## polonium (Po) in #221, (110) slab, top layer Po, then Po
r2SCAN+rVV10 results
work function: 4.6 eV

## D03 FeCo3(110) surface, top layer FeCo3, then FeCo3
r²SCAN results
work function: 4.8 eV